Calculated properties

hexagonal CuReN2 (No. 194)
functional: r²SCAN
volume of the conventional unit cell (Z = 2): 85.44 Å³
volume per atom: 10.68 Å³

rhombohedral Bi2Po2S (No. 166)
functional: r2SCAN+D4
volume of the unit cell (hexagonal axes): 500.2 Å³
number of formula units Z: 3
volume per atom: 33.35 Å³

hexagonal Hf4ScGaN2 (No. 187)
functional: r²SCAN
unit cell volume: 131.5 Å³
number of formula units Z: 1

hexagonal Co2Al5 (No. 194)
functional: vdW-DF2
unit-cell volume: 403.5 Å³
number of atoms in the cell: 28

tetragonal ZrAu4 (No. 139)
functional: r2SCAN+D3(BJ)-ATM
remark: doubtful: a reported test of magnetic order or of stability may not show what is said of it
cell volume V (Z = 2): 182.8 Å³
volume per atom: 18.28 Å³

YAgS2 (P-421m)
functional: PET-MAD-S 1.6 (machine-learned potential)
unit cell volume (8 atoms): 175.5 Å³

Ag2AcLaSe4 (P2/m)
functional: PBEsol
volume of the conventional unit cell (Z = 1): 202.6 Å³

orthorhombic Co6Zn2CdSi3 (No. 65)
functional: r²SCAN
volume of the unit cell: 273.0 Å³
number of atoms in the cell: 24

hexagonal Mo5Ge3 (No. 193)
functional: r²SCAN
unit cell volume: 243.3 Å³
number of atoms in the cell: 16

orthorhombic calcium dioxide (CaO2) (No. 63)
functional: LDA
unit-cell volume: 158.2 Å³
number of atoms in the cell: 12
volume per atom: 13.19 Å³

SrPtSiGe2 (Fmm2)
functional: r²SCAN
unit cell volume: 396.7 Å³
number of atoms in the cell: 20

tetragonal CaAgAs (No. 129)
functional: r²SCAN
conventional cell volume (6 atoms): 131.4 Å³

tetragonal SrRhGa (No. 129)
functional: MS-B86bl
volume of the unit cell (Z = 2): 147.7 Å³
volume per atom: 24.61 Å³

ScGe2 (Cmcm)
functional: PBEsol
cell volume: 213.4 Å³
number of atoms in the cell: 12

monoclinic MoPNSe3 (No. 6)
functional: r2SCAN+rVV10
unit cell volume: 1534 Å³
number of formula units Z: 12
volume per atom: 21.30 Å³

trigonal BeZn3S3Te (No. 156)
functional: BEEF-vdW
volume of the conventional unit cell: 170.0 Å³
number of formula units Z: 1